According to r2SCAN meta-GGA, monoclinic AlTi3O6 in P2/c, monoclinic has a shear modulus of elasticity of 105 GPa and a Young's modulus E of 273 GPa.
At the r2SCAN with spin–orbit coupling level, holes in MgMo2O7 in P21/c (remark: The holes are so heavy that they may hop rather than move in bands, which the calculation assumes) shows a S (600 K, doping 1e+18 cm⁻³) of 836 uV/K, a S (600 K, doping 1e+19 cm⁻³) of 638 uV/K, a S (600 K, doping 1e+20 cm⁻³) of 440 uV/K and a S (600 K, doping 1e+21 cm⁻³) of 241 uV/K.
At the r2SCAN meta-GGA level, KIn(SeO4)2 in R-3 shows a K 3p orbital occupancy per atom of 6.0, an occupied K 3p band center relative to the valence band maximum of -10.58 eV, an In 5s orbital occupancy per atom of 0.5, an occupied In 5s band center relative to the valence band maximum of -5.82 eV, an In 5p orbital occupancy per atom of 0.7 and an occupied In 5p band center relative to the valence band maximum of -4.46 eV.
According to r2SCAN meta-GGA, BaRh2Si in Pmmn has an absorptive part of the interband relative permittivity at 0.5 eV of 30, an absorptive part of the interband relative permittivity at 0.75 eV of 30, an absorptive part of the interband relative permittivity at 1 eV of 30, an absorptive part of the interband relative permittivity at 1.25 eV of 25, an absorptive part of the interband relative permittivity at 1.5 eV of 17 and an absorptive part of the interband relative permittivity at 2 eV of 18.
At the r2SCAN meta-GGA level, cubic Sc3AuN in Pm-3m, cubic shows a L* (CIELAB colour) of 74, a color coordinate a* of -9, a CIELAB b* of 8 and a chroma (C*ab) of 12.
At the r2SCAN meta-GGA level, tetragonal Sr2Pd4Sn3Sb in P-4m2, tetragonal shows a volume of 23.4 Å^3/atom.
At the r2SCAN meta-GGA level, hexagonal SmCuSn in P63/mmc, hexagonal shows a Sm 5d contribution to N(EF) in states per eV per Sm atom of 0.51, a Cu 3d contribution to N(EF) in states per eV per Cu atom of 0.072, a Sn 5s contribution to N(EF) in states per eV per Sn atom of 0.005 and a Sn 5p contribution to N(EF) in states per eV per Sn atom of 0.13.
According to r2SCAN meta-GGA, Ni2Pt3 in Immm has a formation energy from the elements of -0.10 eV atom⁻¹.
At the r2SCAN meta-GGA level, orthorhombic Ca2Au2In in Immm, orthorhombic shows a density of states at the Fermi level with spin-orbit coupling of 0.51 per eV per atom.
At the r2SCAN with spin–orbit coupling level, MgCr2V2S8 in Imm2 shows an orbital magnetic moment of chromium with spins along the a axis of -0.017 μB, an orbital magnetic moment of vanadium with spins along the a axis of -0.023 μB, a Cr orbital magnetic moment (spin quantization axis along b) of -0.019 μB and a V orbital magnetic moment (spin quantization axis along b) of -0.016 μB.
According to r2SCAN with spin–orbit coupling, free carriers (electrons) in tetragonal MgCdZn2Te4 in I-42m, tetragonal has a maximum PF/τ at 300 K of 3.4 ×10¹⁰ W/(m K² s), a maximum PF/τ at 600 K of 13 ×10¹⁰ W/(m K² s) and a maximum PF/τ at 900 K of 28 ×10¹⁰ W/(m K² s).
According to r2SCAN meta-GGA, monoclinic BiSc4TeSe2 in P2/m, monoclinic has a volume of 23.1 Å^3/atom.
According to r2SCAN meta-GGA, monoclinic KAu(IO3)4 in C2, monoclinic (temperature: 300 K) has a κph of 0.82 W/m-K, a phonon thermal conductivity of the isotopically pure crystal of 0.82 W/m-K, a lattice thermal conductivity at a crystallite size of 100 nm of 0.74 W/m-K, a lattice thermal diffusivity αL of 0.41 mm²/s, an isochoric volumetric heat capacity of 1.99 MJ/(m³ K) and a Cv-weighted anharmonic phonon linewidth as % of frequency of 4.4.
At the r2SCAN meta-GGA level, tetragonal Zr2As in I4/mmm, tetragonal (-1% uniaxial deformation along [001]) shows a volume of 19.6 Å^3/atom.
At the mBEEF level, orthorhombic In4NP2As in Pmm2, orthorhombic shows a formation energy from the elements of -0.14 eV atom⁻¹.
According to r2SCAN+rVV10, a random alloy of PbTe0.257Se0.743 in Fm-3m has a formation energy from the elements of -0.61 eV atom⁻¹.